Computed values

Q: What does DFT (PBEsol) give for PdNi (C2/m)?
A: The net moment per formula unit is 1.05 μB.

Q: What does r2SCAN meta-GGA give for copper(II) hexafluorosilicate (CuSiF6) (P-31c) (remark: another spin order may be lower)?
A: The total magnetic moment per formula unit is 1.00 μB.

Task: estimate the r2SCAN+rVV10 result for BaSrLa2CoTe2O12 (R3) (remark: another spin order may be lower).
Answer: total magnetic moment 3.00 μB per formula unit

Q: What does HSE06 hybrid DFT give for triclinic CuWO4 (P-1) (remark: not the ground state)?
A: The total magnetic moment per formula unit is 1.00 μ_B.

Task: estimate the HSEsol result for La2ZnO4 (Cmce).
Answer: magnetic moment per formula unit 0.00 μB

Q: What does SCAN give for VCu3 (Pm-3m) (remark: another spin order may be lower)?
A: The net moment per formula unit is 3.32 μB.

Task: estimate the r2SCAN+U result for Fe2GeO4 (Fd-3m).
Answer: net moment per formula unit 0.00 μB

Q: What does HSE06 hybrid DFT give for Co3Si (Fm-3m)?
A: The total spin moment is 4.55 μB/formula unit.

Task: estimate the r2SCAN meta-GGA result for MnFe4IrSi2 (P-4m2).
Answer: magnetic moment 12.13 μB per formula unit

Q: What does mBEEF give for SrMnSb2 (P4/nmm) (remark: not the ground state)?
A: The net moment is 4.10 μB/formula unit.

Task: estimate the r2SCAN meta-GGA result for Ta4Fe2N (Fd-3m).
Answer: net magnetic moment 4.52 μB/formula unit

Task: estimate the r2SCAN+rVV10 result for Fe2BiSbO8 (Immm).
Answer: total magnetic moment per formula unit 0.00 μB

Task: estimate the r2SCAN meta-GGA result for Sc4BiSe2 (Cmcm).
Answer: net moment 0.00 μB/formula unit

Q: What does r2SCAN meta-GGA give for CrMnGe (P6_3/mmc) (remark: doubtful; another spin order may be lower)?
A: The net moment is 5.04 μB/formula unit.

Q: What does r2SCAN meta-GGA give for HfNiGa (P-62m)?
A: The magnetic moment is 0.00 μB per formula unit.

Task: estimate the r2SCAN meta-GGA result for YCo4P3 (P4/mmm) (remark: the magnetic order is undecided).
Answer: total spin moment per formula unit 0.00 μB